r2SCAN+rVV10 with HSE06 band edges gives a Si<sub>As</sub> center in zinc-blende InAs (F-43m) (in the growth limit that most favours this defect) a formation energy at the VBM for charge state +1 of 1.94 eV, a formation energy at the VBM for charge state 0 of 1.27 eV and a formation energy at the VBM for charge state -1 of 1.29 eV.